First-principles data

DFT (r2SCAN) predicts that NaLa2PtO6 in #14 has a cell volume V (Z = 2) of 268.0 Å³.
DFT (r2SCAN) predicts that CeCoCu in #62 has a cell volume V (Z = 4) of 195.2 Å³.
DFT (r2SCAN) gives CsMo3O9 in #12 a unit cell volume of 807.0 Å³ and a number of atoms in the cell of 52.
PBE+D3(BJ) predicts that HfSSe in P3m1 has a unit cell volume of 68.58 Å³ and a number of atoms in the cell of 3.